K₂P₂TeO₈ (space group #100) (gap: G0W0) was studied in the Bethe-Salpeter equation (on r²SCAN's bands, from G0W0's gap), where its computed photon energy of the first bright exciton (counted from G0W0's gap) equals 5.99 eV.